DFT results

With HSE06, we obtain for the phosphorus–oxygen complex ($\mathrm{P_{Ge}}$–$\mathrm{O_{i}}$) in diamond-cubic germanium (space group Fd$\bar{3}$m) an association energy (Fermi level at the valence band maximum, positive = bound) of 0.53 eV, an association energy (Fermi level in the middle of the gap, positive = bound) of 0.53 eV, an association energy (Fermi level at the conduction band minimum, positive = bound) of 0.53 eV and an association energy (neutral defects, positive = bound) of 0.53 eV.
Calculations on the silicon–vacancy complex ($\mathrm{Si_{In}}$–$\mathrm{V_{In}}$) in bixbyite indium sesquioxide (space group Ia$\bar{3}$) with HSE06 (remark: the host may rearrange around Si_In–v_In(+3); v_In(+2) can rearrange into a lower defect; the host may rearrange around v_In(+2)) yield an association energy (Fermi level at the host's own trapped hole's level, positive = bound) of 0.83 eV.
Calculations on the arsenic–vacancy complex ($\mathrm{As_{Si}}$–$\mathrm{V_{Si}}$) in 4H-carborundum with HSE06 (remark: As_Si–v_Si(0) can rearrange into a lower defect; As_Si–v_Si can rearrange into a lower defect; v_Si can rearrange into a lower defect) yield an association energy (($\mathrm{As_{Si}}$–$\mathrm{V_{Si}}$)$^{0}$ formed from $\mathrm{As_{Si}}^{1+}$ + $\mathrm{V_{Si}}^{1-}$, positive = bound) of 0.51 eV.
With HSE06, we obtain for the lutetium–yttrium complex ($\mathrm{Lu_{Hf}}$–$\mathrm{Y_{Hf}}$) in monoclinic hafnium dioxide an association energy (Fermi level in the middle of the gap, positive = bound) of -0.19 eV, an association energy (Fermi level at the conduction band minimum, positive = bound) of -0.19 eV and an association energy (neutral defects, positive = bound) of 1.09 eV.
Calculations on Au on Si's site next to interstitial C in diamond cubic Si (space group Fd-3m) with HSE06 (remark: Au_Si–C_i can rearrange into a lower defect) yield an association energy (Fermi level at the conduction band minimum, positive = bound) of 1.57 eV and an association energy (neutral defects, positive = bound) of 1.44 eV.
Calculations on Ge on Al's site next to Ge on Al's site in wurtzite AlN (space group P63mc) with HSE06 yield an association energy (($\mathrm{Ge_{Al}}$–$\mathrm{Ge_{Al}}$)$^{2+}$ formed from $\mathrm{Ge_{Al}}^{1+}$ + $\mathrm{Ge_{Al}}^{1+}$, positive = bound) of -0.57 eV and an association energy (($\mathrm{Ge_{Al}}$–$\mathrm{Ge_{Al}}$)$^{0}$ formed from $\mathrm{Ge_{Al}}^{1-}$ + $\mathrm{Ge_{Al}}^{1+}$, positive = bound) of 0.71 eV.
With HSE06, we obtain for the fluorine–fluorine complex ($\mathrm{F_{O}}$–$\mathrm{F_{O}}$) in rutile (titania) (remark: sensitive to the host's soft mode) an association energy (($\mathrm{F_{O}}$–$\mathrm{F_{O}}$)$^{2+}$ formed from $\mathrm{F_{O}}^{1+}$ + $\mathrm{F_{O}}^{1+}$, positive = bound) of 0.07 eV and an association energy (($\mathrm{F_{O}}$–$\mathrm{F_{O}}$)$^{0}$ formed from $\mathrm{F_{O}}^{0}$ + $\mathrm{F_{O}}^{0}$, positive = bound) of 0.03 eV.
With HSE06, we obtain for the phosphorus–hydrogen complex ($\mathrm{P_{Te}}$–$\mathrm{H_{i}}$) in zinc-blende ZnTe an association energy (Fermi level at the valence band maximum, positive = bound) of 1.32 eV, an association energy (Fermi level in the middle of the gap, positive = bound) of 1.32 eV, an association energy (Fermi level at the conduction band minimum, positive = bound) of -0.28 eV and an association energy (neutral defects, positive = bound) of 2.92 eV.
Calculations on the beryllium–tin complex ($\mathrm{Be_{Ga}}$–$\mathrm{Sn_{In}}$) in CuAu-type In$_{0.5}$Ga$_{0.5}$As (ordered arrangement of the alloy atoms) with HSE06 (remark: Be_Ga–Sn_In(0) can rearrange into a lower defect) yield an association energy (Fermi level at the valence band maximum, positive = bound) of 0.27 eV, an association energy (Fermi level in the middle of the gap, positive = bound) of 0.27 eV, an association energy (Fermi level at the conduction band minimum, positive = bound) of 0.27 eV and an association energy (neutral defects, positive = bound) of 0.89 eV.
Calculations on O on N's site next to a vacancy of N in beta-Si3N4 (space group P63/m) with HSE06 (remark: the host may rearrange around O_N(0)) yield an association energy (neutral defects, positive = bound) of 2.68 eV.
With HSE06, we obtain for the titanium–vacancy complex ($\mathrm{Ti_{Hf}}$–$\mathrm{V_{Hf}}$) in zircon-type hafnium orthosilicate (remark: the host may rearrange around Ti_Hf–v_Hf(+2); the host may rearrange around v_Hf(+2)) an association energy (Fermi level at the valence band maximum, positive = bound) of 0.60 eV.
With PBE0, we obtain for the aluminum–aluminum complex ($\mathrm{Al_{Zr}}$–$\mathrm{Al_{Zr}}$) in ordered Hf$_{0.5}$Zr$_{0.5}$O$_2$ (space group Pc) (ordered arrangement of the alloy atoms) an association energy (($\mathrm{Al_{Zr}}$–$\mathrm{Al_{Zr}}$)$^{2-}$ formed from $\mathrm{Al_{Zr}}^{1-}$ + $\mathrm{Al_{Zr}}^{1-}$, positive = bound) of 0.15 eV.
With r²SCAN, we obtain for Ag on Cd's site next to Na on Cd's site in zinc-blende CdTe (space group F-43m) an association energy (($\mathrm{Ag_{Cd}}$–$\mathrm{Na_{Cd}}$)$^{2-}$ formed from $\mathrm{Ag_{Cd}}^{1-}$ + $\mathrm{Na_{Cd}}^{1-}$, positive = bound) of -0.32 eV.
Calculations on the silicon–yttrium complex ($\mathrm{Si_{Zr}}$–$\mathrm{Y_{Zr}}$) in monoclinic zirconium oxide (space group P2$_1$/c) with HSE06 (remark: some electrons of Si_Zr–Y_Zr(-3) may be the host's own; some electrons of Si_Zr(-2) may be the host's own) yield an association energy (Fermi level at the conduction band minimum, positive = bound) of -0.13 eV.
Calculations on Li on Zn's site next to a vacancy of Zn in wurtzite ZnO (space group P63mc) with PBE0 (remark: Li_Zn probably holds its hole too weakly here) yield an association energy (($\mathrm{Li_{Zn}}$–$\mathrm{V_{Zn}}$)$^{2-}$ formed from $\mathrm{Li_{Zn}}^{1-}$ + $\mathrm{V_{Zn}}^{1-}$, positive = bound) of 0.02 eV and an association energy (($\mathrm{Li_{Zn}}$–$\mathrm{V_{Zn}}$)$^{3-}$ formed from $\mathrm{Li_{Zn}}^{1-}$ + $\mathrm{V_{Zn}}^{2-}$, positive = bound) of -0.91 eV.
Calculations on the nitrogen–titanium complex ($\mathrm{N_{O}}$–$\mathrm{Ti_{Ga}}$) in β-gallia (space group C2/m) with HSE06 (remark: N_O–Ti_Ga(+5) may not be converged; the host may rearrange around N_O–Ti_Ga(+5)) yield an association energy (Fermi level at the host's own trapped hole's level, positive = bound) of -1.96 eV.